Calculated properties

platinic oxide (R-3m, No. 166); r2SCAN+rVV10; formation energy -0.59 eV per atom; vs lab value: PtO2 (phase not stated): formation enthalpy -134 kJ/mol (298 K)
CsH4BO4 (I-4, No. 82); DFT-PBE; formation energy -1.52 eV per atom
NiAgIr2 (P4/mmm, No. 123); DFT-PBEsol; formation energy 0.42 eV per atom
KSbTe2 (Fd-3m, No. 227); r2SCAN+rVV10; formation energy -0.58 eV per atom
TiHfCN (P4/mmm, No. 123); DFT-r2SCAN; formation energy -1.53 eV per atom
CeNi9Si4 (I4/mcm, No. 140); DFT-r2SCAN; formation energy -0.57 eV per atom
TlSbO3 (P-31c, No. 163); r2SCAN+rVV10; formation energy -1.43 eV per atom
AuTiF5 (C2, No. 5); DFT-r2SCAN; formation energy -2.72 eV per atom
stannic sulfide (I-42d, No. 122); r2SCAN+rVV10; formation energy -0.41 eV per atom; vs lab value: SnS2 (berndtite, P-3m1): formation enthalpy -40 kcal/mol
iron diselenide (Pa-3, No. 205); DFT-r2SCAN; formation energy -0.27 eV per atom; vs lab value: FeSe2 (phase not stated): formation enthalpy -108.7 kJ/mol (298.15 K, derived from measured decomposition enthalpy at 857 K, decomposition calorimetry)
Ca3Rh(CN)3 (P63/m, No. 176); DFT-r2SCAN; formation energy -0.72 eV per atom
Li2LaGe2 (I4/mmm, No. 139); DFT-r2SCAN; formation energy -0.68 eV per atom
CaCu5 (P6/mmm); AM05; formation energy -0.06 eV per atom
AgHg2AsI2 (I-42d); r2SCAN+D4; formation energy -0.21 eV per atom
Na5Li3Nb8O24 (Pm); DFT-r2SCAN; formation energy -2.73 eV per atom
ZrMoC2 (P-6m2, No. 187); PW91; formation energy -0.46 eV per atom
BaPbMo2O8 (I-4, No. 82); DFT-PBEsol; formation energy -2.26 eV per atom
CsZnSbTeSe2 (Cmc21, No. 36); DFT-r2SCAN; formation energy -0.76 eV per atom
AuAg2Sn (P-6m2, No. 187); DFT-r2SCAN; formation energy 0.11 eV per atom
AlZrCSi (P4/mmm, No. 123); DFT-PBEsol; formation energy 0.24 eV per atom
BaHgF4 (I4/mcm, No. 140); DFT-r2SCAN; formation energy -2.87 eV per atom
LaAu (Cmcm); r2SCAN+rVV10; formation energy -0.87 eV per atom
NaFeO3 (Pmc21, No. 26); DFT-HSE06; formation energy -1.09 eV per atom
LiSnBi (F-43m, No. 216); DFT-r2SCAN; formation energy -0.16 eV per atom